First-principles data

crystal	symmetry	method	result
Cs$_2$KOI	P4/mmm, #123	HSE	conventional cell volume (Z = 1) 188.3 Å³
WReO$_6$	Cmmm, #65	r²SCAN	volume of the unit cell (48 atoms) 712.9 Å³; volume per atom 14.85 Å³
Sc$_3$GaO$_6$	R$\bar{3}$, #148	HSE	volume of the conventional unit cell (hexagonal axes, Z = 6) 680.4 Å³; volume per atom 11.34 Å³
chalcopyrite CuGaS2	I-42d	PET-MAD-S 1.6 (machine-learned potential)	cell volume V 298.2 Å³; number of formula units Z 4
MgSiF$_6$ (magnesium hexafluorosilicate)	P4/mmm, #123	rev-vdW-DF2	unit cell volume (Z = 1) 107.2 Å³
Mg$_3$AgZn	Pmmn, #59	r²SCAN	unit cell volume (Z = 2) 195.6 Å³
NbI$_5$ (niobium pentaiodide)	P$\bar{1}$, #2	PBE0	unit cell volume (12 atoms) 551.8 Å³
Al$_6$As$_5$N	P31m, #157	PET-OMAD-S (machine-learned potential)	cell volume V 241.5 Å³; number of atoms in the cell 12; volume per atom 20.13 Å³
KPt3RhO8	R-3m	r²SCAN	cell volume V (hexagonal axes, 39 atoms) 633.8 Å³
AlCu	P4/mmm, #123	PET-OMAD-S (machine-learned potential)	unit cell volume (Z = 1) 25.96 Å³; volume per atom 12.98 Å³
CsK$_2$CoO$_2$	I4/mmm, #139	r²SCAN	conventional cell volume 269.6 Å³; number of atoms in the cell 12
Bi$_3$Co$_2$NbO$_9$	Pc, #7	r²SCAN+U	volume of the unit cell 777.0 Å³; number of atoms in the cell 60